Simulation summary

tetragonal TiMnNi2Ir2Al2 (P-4m2) / DFT (r2SCAN) / average imaginary part of the interband relative permittivity (800–2500 nm) 19
monoclinic BaIrIn (P21/c) / DFT (r2SCAN) / average imaginary part of the interband relative permittivity (800–2500 nm) 26
hexagonal ScRu6P4 (P-6m2) / DFT (r2SCAN) / average imaginary part of the interband relative permittivity (800–2500 nm) 33
tetragonal Ta2Co2RuIrZn2 (P-4m2) / DFT (r2SCAN) / average imaginary part of the interband relative permittivity (800–2500 nm) 24
Ba2In15Sn2 (R-3m) / DFT (r2SCAN) / average imaginary part of the interband relative permittivity (800–2500 nm) 94
monoclinic Pt8ZnAl2 (C2/m) / DFT (r2SCAN) / average imaginary part of the interband relative permittivity (800–2500 nm) 49
tetragonal Ti2VFe3 (P4/mmm) / DFT (r2SCAN) / average imaginary part of the interband relative permittivity (800–2500 nm) 30
hexagonal Pd5In (P-62m) / DFT (r2SCAN) / average imaginary part of the interband relative permittivity (800–2500 nm) 44
tetragonal TaRu2Pd (P4/mmm) / DFT (r2SCAN) / average imaginary part of the interband relative permittivity (800–2500 nm) 36
monoclinic Fe2Ni2Ir (C2/m) / DFT (r2SCAN) / average imaginary part of the interband relative permittivity (800–2500 nm) 49
orthorhombic Sc6RuGa5 (Cmmm) / DFT (r2SCAN) / average imaginary part of the interband relative permittivity (800–2500 nm) 34
orthorhombic BaSrAgGe3 (Fmmm) / DFT (r2SCAN) / average imaginary part of the interband relative permittivity (800–2500 nm) 16
monoclinic YAgCuTe3 (P21/m) / r2SCAN+rVV10 / average imaginary part of the interband relative permittivity (800–2500 nm) 10
tetragonal ScPt7Ge2 (I4/mmm) / DFT (r2SCAN) / average imaginary part of the interband relative permittivity (800–2500 nm) 32
hexagonal Zr3Ru3Ge2Si (P-62m) / DFT (r2SCAN) / average imaginary part of the interband relative permittivity (800–2500 nm) 19
rhombohedral Ag5Zn (R-3c) / DFT (r2SCAN) / average imaginary part of the interband relative permittivity (800–2500 nm) 22